First-principles data

* RuZr on an a-Al₂O₃ substrate: r2SCAN (remark: a learned potential made the glass) vacuum WF of the gate electrode with the dielectric removed 3.331 eV, unrelaxed W_sep 2.878 J m⁻²
* largely disordered Au₃Al on an a-ZrO₂ substrate, with 4.5 interfacial O atoms per nm²: r2SCAN (remark: a learned potential made the glass) vacuum WF of the gate electrode with the dielectric removed 5.811 eV
* crystalline Hf₃TaN₄ on an a-ZrO₂ substrate, with 2 interfacial O atoms per nm²: r2SCAN (remark: a learned potential made the glass) vacuum WF of the gate electrode with the dielectric removed 4.739 eV, unrelaxed W_sep 4.959 J m⁻²
* Mg on an a-ZrO₂ substrate: r2SCAN (remark: a learned potential made the glass) vacuum WF of the gate electrode with the dielectric removed 3.64 eV
* Ba₃W on an a-Al₂O₃ substrate: r2SCAN (remark: a learned potential made the glass) vacuum WF of the gate electrode with the dielectric removed 2.248 eV
* largely disordered Zr₃Ni on an a-HfO₂ substrate, with 7 interfacial O atoms per nm²: r2SCAN (remark: a learned potential made the glass) vacuum WF of the gate electrode with the dielectric removed 3.564 eV
* crystalline Hf3AlC4 on amorphous ZrO2 with 4.5 O/nm² between them: r2SCAN (remark: a learned potential made the glass) vacuum WF of the gate electrode with the dielectric removed 4.981 eV
* crystalline W₃ScN₄ on an a-ZrO₂ substrate, with 7 interfacial O atoms per nm²: r2SCAN (remark: a learned potential made the glass) vacuum WF of the gate electrode with the dielectric removed 5.238 eV
* Hf₃Y on an a-ZrO₂ substrate: r2SCAN (remark: a learned potential made the glass) vacuum WF of the gate electrode with the dielectric removed 3.27 eV, unrelaxed W_sep 4.14 J m⁻²
* CoPt on an a-HfO₂ substrate: r2SCAN (remark: a learned potential made the glass) vacuum WF of the gate electrode with the dielectric removed 4.797 eV, unrelaxed W_sep 1.651 J m⁻²
* largely disordered CaCd on amorphous ZrO2 with 2 O/nm² between them: r2SCAN (remark: a learned potential made the glass) vacuum WF of the gate electrode with the dielectric removed 3.362 eV, unrelaxed W_sep 3.507 J m⁻²
* largely disordered Be3Sc on amorphous HfSiO4: r2SCAN (remark: a learned potential made the glass) vacuum WF of the gate electrode with the dielectric removed 3.082 eV, unrelaxed W_sep 2.751 J m⁻²
* AuZr on an a-Al₂O₃ substrate: r2SCAN (remark: a learned potential made the glass) vacuum WF of the gate electrode with the dielectric removed 3.663 eV, unrelaxed W_sep 2.008 J m⁻²